DFT results

At the HSE06 level, PdNb₃ in Pm-3n (remark: without LO-TO splitting) shows a highest zone-center phonon of 298 cm⁻¹.
According to PET-MAD-S 1.6 (machine-learned potential), TiNa₂K₂Te₄ in C222 (remark: without LO-TO splitting) has a highest zone-center phonon of 284 cm⁻¹.
At the r²SCAN+rVV10 level, MgTe in P42/mnm (remark: without LO-TO splitting) shows a highest zone-center phonon of 279 cm⁻¹.
At the HSE06 level, Na2InAlSe4 in I-4 (remark: without LO-TO splitting) shows a highest zone-center phonon of 364 cm⁻¹.